Simulation summary

monoclinic KPbPSe4 in No. 11 | r²SCAN+rVV10 | shortest P–Se distance: 2.20 Å | shortest Pb–Se distance: 3.04 Å | shortest K–Se distance: 3.36 Å
hexagonal Sc3Zr3NiTe2 in No. 189 | r2SCAN | shortest Sc–Ni distance: 2.59 Å | shortest Zr–Te distance: 2.98 Å
trigonal TlYCdCl6 in No. 163 | r²SCAN+rVV10 | shortest Cd–Cl distance: 2.63 Å | shortest Y–Cl distance: 2.64 Å | shortest Tl–Cl distance: 3.16 Å
LiSr2Fe2N3 in C2/c | r2SCAN | shortest Fe–N distance: 1.86 Å | shortest Li–N distance: 1.98 Å | shortest Sr–N distance: 2.57 Å
tetragonal LiLaPH in No. 129 | r2SCAN | shortest La–H distance: 2.47 Å | shortest Li–P distance: 2.56 Å
K2Ag2NpS4 in C2/m | r2SCAN | shortest Ag–S distance: 2.51 Å | shortest Np–S distance: 2.73 Å | shortest K–S distance: 3.26 Å
tetragonal Ba2MgPt3Sn4 in No. 115 | r2SCAN | shortest Pt–Sn distance: 2.71 Å | shortest Mg–Sn distance: 2.82 Å | shortest Ba–Sn distance: 3.58 Å
rhombohedral cadmium phosphite in No. 148 | r2SCAN | shortest H–P distance: 1.40 Å | shortest P–O distance: 1.53 Å | shortest Cd–O distance: 2.25 Å
orthorhombic MgV2O2(BO3) in No. 55 | r²SCAN+U | shortest B–O distance: 1.38 Å | shortest Mg–O distance: 1.96 Å | shortest V–O distance: 1.98 Å
Ac6PuO12 in R-3 | r2SCAN | shortest Pu–O distance: 2.10 Å | shortest Ac–O distance: 2.44 Å
BaTm2CoO5 in Pnma | r²SCAN+U | shortest Co–O distance: 2.00 Å | shortest Tm–O distance: 2.26 Å | shortest Ba–O distance: 2.70 Å
orthorhombic CaPtGe2 in No. 63 | r2SCAN | shortest Ge–Ge distance: 2.44 Å | shortest Pt–Ge distance: 2.48 Å | shortest Ca–Ge distance: 3.01 Å | shortest Ca–Pt distance: 3.25 Å
Ca2AlGe in Amm2 | r2SCAN | shortest Al–Ge distance: 2.58 Å | shortest Ca–Ge distance: 3.16 Å | shortest Ca–Al distance: 3.20 Å
triclinic C7H15NO10Zn in No. 2 | r²SCAN+rVV10 | shortest H–O distance: 0.98 Å | shortest H–C distance: 1.08 Å | shortest C–O distance: 1.25 Å | shortest N–C distance: 1.33 Å | shortest C–C distance: 1.38 Å | shortest Zn–O distance: 2.03 Å
triclinic Li2Mn5O10 in No. 2 | r²SCAN+U | shortest Mn–O distance: 1.81 Å | shortest Li–O distance: 1.90 Å
trigonal RbCdSbF6 in No. 143 | r2SCAN | shortest Sb–F distance: 2.05 Å | shortest Cd–F distance: 2.18 Å | shortest Rb–F distance: 2.73 Å